With r²SCAN, we obtain for Ti4CO (I41md) an energy above the convex hull of 5 meV/atom, a cohesive energy (E_coh) of 6.25 eV atom⁻¹, a density of states at the Fermi level of 0.35 per eV per atom, a Sommerfeld constant without mass enhancement of 4.92 mJ/(mol K²) and a density of 4.82 g/cm^3.
With r²SCAN, we obtain for Al7Au16Zr6 (Fm-3m) an energy above the convex hull of 0.0 meV/atom, a cohesive energy (E_coh) of 4.52 eV atom⁻¹, a density of states at the Fermi level of 0.26 per eV per atom, a Sommerfeld constant without mass enhancement of 18.0 mJ/(mol K²), a density of 12.55 g/cm^3 and a formation energy with SOC of -0.619 eV atom⁻¹.
Calculations on Lu5Ge3O (P63/mcm) with r²SCAN yield an energy above the convex hull of 0.0 meV/atom, a cohesive energy (E_coh) of 5.47 eV atom⁻¹, a density of states at the Fermi level of 0.29 per eV per atom, a Sommerfeld constant without mass enhancement of 6.12 mJ/(mol K²) and a density of 10.44 g/cm^3.
Calculations on TiTe2 (P63mc) with r2SCAN+rVV10 yield an energy above the convex hull of 7 meV/atom, a cohesive energy (E_coh) of 4.13 eV atom⁻¹, a density of states at the Fermi level of 0.45 per eV per atom, a Sommerfeld constant without mass enhancement of 3.18 mJ/(mol K²), a density of 6.03 g/cm^3 and a formation energy with SOC of -0.821 eV atom⁻¹. Experimentally, TiTe2 (P-3m1) has a cohesive energy of 3.84 eV per atom (heats of formation), a density of 6.24 g/cm³ and a formation enthalpy of -50.9 kcal/mol.
With r²SCAN, we obtain for AlAuBaGe2 (I4mm) an energy above the convex hull of 79 meV/atom, a cohesive energy (E_coh) of 3.87 eV atom⁻¹, a density of states at the Fermi level of 0.30 per eV per atom, a Sommerfeld constant without mass enhancement of 3.55 mJ/(mol K²), a density of 7.41 g/cm^3 and a formation energy with SOC of -0.520 eV atom⁻¹.
Calculations on InLu2 (P63/mmc) with r²SCAN yield an energy above the convex hull of 0.0 meV/atom, a cohesive energy (E_coh) of 4.10 eV atom⁻¹, a density of states at the Fermi level of 0.93 per eV per atom, a Sommerfeld constant without mass enhancement of 6.57 mJ/(mol K²) and a density of 9.91 g/cm^3.
Calculations on Ga3RhYGe (I4mm) with r²SCAN yield an energy above the convex hull of 56 meV/atom, a cohesive energy (E_coh) of 4.31 eV atom⁻¹, a density of states at the Fermi level of 0.25 per eV per atom, a Sommerfeld constant without mass enhancement of 3.54 mJ/(mol K²) and a density of 7.14 g/cm^3.
With r²SCAN, we obtain for ZnPd2MgLa (I-4m2) an energy above the convex hull of 41 meV/atom, a cohesive energy (E_coh) of 3.74 eV atom⁻¹, a density of states at the Fermi level of 0.44 per eV per atom, a Sommerfeld constant without mass enhancement of 5.25 mJ/(mol K²) and a density of 7.24 g/cm^3.
Calculations on Zr2BiO2 (I4/mmm) with r²SCAN yield an energy above the convex hull of 67 meV/atom, a cohesive energy (E_coh) of 6.24 eV atom⁻¹, a density of states at the Fermi level of 0.30 per eV per atom, a Sommerfeld constant without mass enhancement of 3.55 mJ/(mol K²), a density of 8.63 g/cm^3 and a formation energy with SOC of -2.355 eV atom⁻¹.
Calculations on Pt4Ca3Sr2 (P21/c) with r²SCAN yield an energy above the convex hull of 0.0 meV/atom, a cohesive energy (E_coh) of 4.55 eV atom⁻¹, a density of states at the Fermi level of 0.36 per eV per atom, a Sommerfeld constant without mass enhancement of 7.65 mJ/(mol K²), a density of 7.94 g/cm^3 and a formation energy with SOC of -0.873 eV atom⁻¹.
With r2SCAN+rVV10, we obtain for Ti3LiS6 (P-3m1) an energy above the convex hull of 18 meV/atom, a cohesive energy (E_coh) of 5.06 eV atom⁻¹, a density of states at the Fermi level of 0.36 per eV per atom, a Sommerfeld constant without mass enhancement of 8.6 mJ/(mol K²) and a density of 3.20 g/cm^3.
Calculations on InHf3 (Pm-3m) with r²SCAN yield an energy above the convex hull of 0.0 meV/atom, a cohesive energy (E_coh) of 5.56 eV atom⁻¹, a density of states at the Fermi level of 0.74 per eV per atom, a Sommerfeld constant without mass enhancement of 6.96 mJ/(mol K²), a density of 12.56 g/cm^3 and a formation energy with SOC of -0.182 eV atom⁻¹.